Crystal & Space group & Functional & Result \\
\hline
Co$_3$Pt$_5$ & P4/mmm, #123 & r2SCAN meta-GGA & DOS(E$_F$) (with SOC) 0.73 per eV per atom; cohesive energy with SOC 5.08 eV/atom \\
ScHf3 & Pmmn & r2SCAN meta-GGA & DOS(E$_F$) (with SOC) 0.68 per eV per atom; cohesive energy with SOC 5.52 eV/atom \\
VTeS & R$\bar{3}$m, #166 & r²SCAN+rVV10 & DOS(E$_F$) (with SOC) 0.33 per eV per atom \\
Ca$_2$In$_3$Bi$_3$ & Pmmm, #47 & r²SCAN+rVV10 & DOS(E$_F$) (with SOC) 0.42 per eV per atom \\
RhPt$_2$ & P$\bar{3}$m1, #164 & r2SCAN meta-GGA & DOS(E$_F$) (with SOC) 1.27 per eV per atom; cohesive energy with SOC 5.19 eV/atom \\
Sn$_3$P$_4$ & R$\bar{3}$m, #166 & r²SCAN+rVV10 & DOS(E$_F$) (with SOC) 0.21 per eV per atom \\
CaAuZn2Sn & I4mm & r2SCAN meta-GGA & DOS(E$_F$) (with SOC) 0.38 per eV per atom \\
BaYb$_2$Se$_4$ & Pnma, #62 & r²SCAN+rVV10 & DOS(E$_F$) (with SOC) 1.05 per eV per atom \\
Fr$_2$TlF$_4$ & I4/mmm, #139 & r2SCAN meta-GGA & DOS(E$_F$) (with SOC) 0.16 per eV per atom \\
HfTaNb$_4$ & C2/m, #12 & r2SCAN meta-GGA & DOS(E$_F$) (with SOC) 1.57 per eV per atom; cohesive energy with SOC 6.46 eV/atom \\
Zintl phase NaTl & - & r2SCAN meta-GGA & DOS(E$_F$) (with SOC) 0.18 per eV per atom \\
Mg2Rh5B2Sb & P4/mbm & r2SCAN meta-GGA & DOS(E$_F$) (with SOC) 0.36 per eV per atom \\
IrGe & P6$_3$/mmc, #194 & r2SCAN meta-GGA & DOS(E$_F$) (with SOC) 0.37 per eV per atom \\
MnNp$_2$N$_3$ & Immm, #71 & r2SCAN meta-GGA & DOS(E$_F$) (with SOC) 0.39 per eV per atom \\
Cu6InSn & Pmm2 & r2SCAN meta-GGA & DOS(E$_F$) (with SOC) 0.27 per eV per atom \\
La$_2$Mg$_4$RhAu & Amm2, #38 & r2SCAN meta-GGA & DOS(E$_F$) (with SOC) 0.52 per eV per atom \\